| Formula | Symmetry | Theory | Remark | Result |
|---|---|---|---|---|
| Sc₃ZnB₄ | Pmmm | r²SCAN | - | total spin moment 0.00 μB per formula unit |
| V2MoFe | Pmma | PBEsol+SOC | - | total magnetization 0.42 μB per formula unit |
| InTh₅Te₄ | Pmma | optB88-vdW | - | total magnetization per formula unit 0.00 μ_B |
| CrMn₂Al₅ | I4/mmm | HSE06 | another spin order may be lower | total magnetization 10.08 μB per formula unit |